First-principles data

crystal  symmetry  functional  electron affinity EEA of the free-standing monolayer [eV]  monolayer thickness excluding van der Waals radii [Å]  lattice strain on going from bulk to free-standing monolayer [%]  layer-to-layer distance in the crystal [Å]  shortest interatomic distance between layers [Å]
tetragonal BiLaOTe2  P4/nmm, No. 129  r2SCAN+rVV10  4.52  13.06  -0.6  15.83  3.68